Compound	Symmetry	Theory	Remark	Result
AlGa₄N₈Sc₂Y	I4̄m2	PET-MAD-S 1.6 (machine-learned potential)	-	unit cell volume (32 atoms) 410.7 Å³; volume per atom 12.83 Å³
dicalcium manganate (Ca₂MnO₄)	I4/mmm	DFT (r2SCAN)	not the ground state	cell volume (Z = 2) 161.2 Å³; volume per atom 11.51 Å³
GaN₆Sc₂Y₃	P2/m	PET-OMat-S (machine-learned potential)	-	conventional cell volume (Z = 1) 157.5 Å³
O₆SnSr₂Zr	Fm3̄m	DFT (LDA)	-	unit-cell volume (40 atoms) 536.7 Å³; volume per atom 13.42 Å³
TlSbS2	C2/c	r²SCAN+rVV10	-	volume of the unit cell 434.6 Å³; number of formula units Z 4; volume per atom 27.16 Å³
Ge₆NaRh₄	I4̄2m	DFT (r2SCAN)	-	unit cell volume (22 atoms) 380.2 Å³; volume per atom 17.28 Å³
O₄₀Sr₂₄Ti₇Zr	I4̄m2	r²SCANh	-	cell volume V 2187 Å³; number of atoms in the cell 144
MgPt₃	Pm3̄m	MS2	-	unit cell volume 59.20 Å³; number of atoms in the cell 4
In3YSb2S6	Cm	DFT-PBEsol	-	unit-cell volume (Z = 2) 595.9 Å³
2H-AgGaO2	P63/mmc	MACE-MPA-0 (machine-learned potential)	-	cell volume V (Z = 2) 100.4 Å³; volume per atom 12.55 Å³
BaMgO₈Si₂Sr₂	P3̄m1	DFT (r2SCAN)	-	unit cell volume 183.5 Å³; number of formula units Z 1; volume per atom 13.11 Å³
FrLaO₂	R3m	hybrid DFT (HSE06)	-	cell volume (hexagonal axes, Z = 3) 262.4 Å³; volume per atom 21.87 Å³